Simulation summary

Q: What does DFT-r2SCAN give for Sc12Co6Si (Im-3)?
A: The formation energy is -0.2 eV/atom.

Q: What does PET-OMAD-S (machine-learned potential) give for Al4PAs2Sb (#111)?
A: The elastic stiffness coefficient c44 is 45.32 GPa, the ν_VRH is 0.275, the hardness (Vickers, empirical estimate) is 5.269 GPa, the polycrystalline longitudinal elastic wave velocity v_l is 5.588 km s⁻¹, the shear sound speed (polycrystalline) is 3.114 km s⁻¹ and the θ_D from elastic constants is 359.5 K.

Q: What does DFT-r2SCAN give for KLiO (#64) (sheared by +1.5% between the [100] and [010] axes)?
A: The lowest zone-centre optic mode frequency (negative when imaginary) is 28.55 1/cm, the average electronic part of the relative permittivity is 2.836 and the polarization-averaged long-wavelength refractive index is 1.684.

Task: estimate the DFT-r2SCAN result for Ba13Au2 (#2).
Answer: mean atomic volume 61 A^3/atom

Q: What does DFT-r2SCAN give for Li2PmYS4 (P2/m)?
A: The mean atomic volume is 21 A^3/atom.

Q: What does DFT-r2SCAN give for double perovskite Sr2InReO6?
A: The mean Bader effective charge Q_B of Sr is 1.63 e, the mean Bader effective charge Q_B of In is 1.99 e, the mean Bader effective charge Q_B of Re is 2.55 e and the mean Bader effective charge Q_B of O is -1.30 e.

Task: estimate the r2SCAN+rVV10 result for hexagonal TiB2 (10-11) covered by hexagonal NbSi2 (10-11).
Answer: ideal work of separation (W_sep) 3.13 J m-2, minimum distance across the interface d_min 2.02 Å and Φ(NbSi2) − Φ(TiB2) -0.0558 eV

Q: What does DFT-PBEsol give for In2SeS (#31) (remark: doubtful: it relaxed to a cell whose proportions differ from the given one's by over 8%)?
A: The lowest zone-centre optic mode frequency (negative when imaginary) is 35.02 1/cm, the average electronic part of the relative permittivity is 12.23, the average lattice thermal conductivity at 300 K is 2.855 W/(m K), the lattice thermal conductivity (κ_xx + κ_yy + κ_zz)/3 at 300 K with one isotope per element is 2.870 W/(m K) and the polarization-averaged long-wavelength refractive index is 3.498.

Task: estimate the r2SCAN with HSE06 band edges result for a Va_Y center in rhombohedral yttrium oxide fluoride (at the chemical potential limit most favorable to the defect).
Answer: defect formation energy of the +2 charge state for E_F at the valence band edge 2.86 eV, defect formation energy of the +1 charge state for E_F at the valence band edge 3.71 eV, defect formation energy of the 0 charge state for E_F at the valence band edge 5.82 eV, defect formation energy of the -2 charge state for E_F at the valence band edge 9.81 eV and defect formation energy of the -3 charge state for E_F at the valence band edge 11.97 eV

Task: estimate the DFT-r2SCAN result for Ca2Y2TeSe3 (R-3m).
Answer: density ρ 4.92 g cm⁻³, energy relative to the most stable decomposition products 27 meV atom⁻¹, cohesive energy 4.83 eV/atom and N(E_F) 0.26 per eV per atom

Q: What does SevenNet-l3i5 (machine-learned potential) give for Ru2P2SeS (#7) (SL with (m, n) = (2, 2))?
A: The mean atomic volume is 16 A^3/atom.

Q: What does HSE06 + SOC give for BiCuW2O8 (P-1)?
A: The largest principal value of the undoped σ/τ tensor at 900 K is 0.00033 ×10¹⁸ per Ω m s, the σ_2/τ (undoped, 900 K) is 8.7e-05 ×10¹⁸ per Ω m s and the undoped σ/τ along the least conducting axis at 900 K is 7.6e-05 ×10¹⁸ per Ω m s.

Task: estimate the DFT-r2SCAN result for LiAgO2 (P21/c).
Answer: density ρ 5.42 g cm⁻³, energy relative to the most stable decomposition products 24 meV atom⁻¹ and cohesive energy 3.41 eV/atom

Task: estimate the r2SCAN+rVV10 result for BiNi2Te2 (R-3m).
Answer: reflectance at a wavelength of 450 nm 61 %, reflectance at a wavelength of 550 nm 58 %, reflectance at a wavelength of 633 nm 57 % and reflectance at a wavelength of 650 nm 58 %

Task: estimate the DFT-r2SCAN result for ScTiIrO6 (P-31c).
Answer: Neel temperature 236 K, magnetic transition temperature from mean-field theory (MFT) 388 K, Weiss constant θ 364 K, magnon band width 149 meV, maximum spin-wave velocity 8.7 km s⁻¹ and spin-wave velocity along the slowest direction 2.2 km s⁻¹

Q: What does r2SCAN+rVV10 give for CsGdZnTe3 (#63)?
A: The electron density-of-states effective mass is 3.0 mₑ, the effective density of states for electrons at T = 300 K is 1.3e+20 cm^-3, the gap to the next-higher conduction band in the same spin channel is 0.00 eV, the effective hole mass is 0.51 mₑ, the m*_DOS,h is 0.86 mₑ and the effective density of states for holes at T = 300 K is 2e+19 cm^-3.

Q: What does r2SCAN+rVV10 with HSE06 band edges give for F-43m InP(110) on I4/mmm Ba2ZrS4(001)?
A: The valence band offset (InP relative to Ba2ZrS4) is 0.807 eV and the conduction band offset (InP relative to Ba2ZrS4) is 0.827 eV.

Q: What does HISS give for the (110) surface plane of dipotassium peroxide (#64) (4.8 Å slab) (remark: doubtful: it includes the strain energy of another functional's geometry)?
A: The surface energy σ is 0.3 J m-2.

Task: estimate the r2SCAN+rVV10 result for trigonal PtS2 (0001) covered by monoclinic CuNbO3 (021).
Answer: ideal work of separation (W_sep) 0.380 J m-2, minimum distance across the interface d_min 2.42 Å and interface dipole 0.163 eV

Q: What does r2SCANh give for NaYIn2I6 (R3)?
A: The calculated lowest direct bandgap is 3.652 eV.

Task: estimate the DFT-r2SCAN result for PbZnP2O7 (P21/c).
Answer: strongest infrared line wavenumber 1077 1/cm, maximum IR mode intensity 1419 km/mol, ΣI_IR 8361 km/mol and maximum polar LO phonon wavenumber 1184 1/cm

Q: What does DFT-PBEsol give for the (100) surface plane of Ca2MgSe3 (#71) (6.1 Å slab)?
A: The surface electron affinity (EA) is 3.7 eV.

Task: estimate the DFT-r2SCAN result for arsenic dissolved at low concentration in CaIr3Si7 (#167) (remark: it replaces Si).
Answer: ΔH_sol at saturation 1.09 eV and ΔV 3.2 Å³ per solute atom

Task: estimate the DFT-r2SCAN result for KNiIO6 (P312).
Answer: electron density-of-states effective mass 8.5 mₑ, effective density of states for electrons at T = 300 K 6.2e+20 cm^-3, energy difference between the first and second conduction bands 0.30 eV, effective hole mass 7.0 mₑ, m*_DOS,h 9.6 mₑ and effective density of states for holes at T = 300 K 7.5e+20 cm^-3

Q: What does r2SCAN+rVV10 give for Ba5ZnI4 (#87)?
A: The formation energy is -1.3 eV/atom.

Task: estimate the DFT-r2SCAN result for BaMoAgP3 (#7).
Answer: mean atomic volume 21 A^3/atom

Task: estimate the DFT-r2SCAN result for NiRhPt (#63).
Answer: 400–700 nm absorption cross section per volume of a sphere in water in the small-particle limit 11 μm²/μm³ and 700–1350 nm absorption cross section per volume of a sphere in water in the small-particle limit 2.4 μm²/μm³

Task: estimate the DFT-r2SCAN result for MgZnSn (P63mc).
Answer: imaginary part of the interband dielectric function at 3 eV 24 and imaginary part of the interband dielectric function at 5 eV 3.5

Task: estimate the r2SCAN+rVV10 shifted to the HSE06 gap result for C12H23NO4 (#9).
Answer: lowest photon energy with direct absorption coefficient α_dir ≥ 1 μm⁻¹ 7.30 eV, calculated onset energy in excess of the band gap E_g 0.57 eV, lowest photon energy with direct absorption coefficient α_dir ≥ 10 μm⁻¹ 7.60 eV, α_dir(589 nm) 0.00 per μm and theoretical maximum power conversion efficiency of a 0.5 μm thick solar cell from direct absorption 0.0 %

Q: What does DFT-r2SCAN give for Ag3Bi3TiS8 (#166)?
A: The calculated direct band gap with SOC is 0.58 eV.

Q: What does r2SCAN+U+rVV10 give for InCrCl6 (#5) (evaluated at temperature T = 600 K)?
A: The median velocity of phonons carrying heat along the best-conducting direction is 2.1 km s⁻¹ and the κ-weighted median phonon lifetime for transport along the most conductive direction is 6.5 ps.

Q: What does DFT-r2SCAN give for Y2V4Fe3C3 (#15)?
A: The electric field gradient V_zz at Y is -2.40 ×10²¹ V/m² and the Y quadrupolar asymmetry parameter η_Q is 0.79.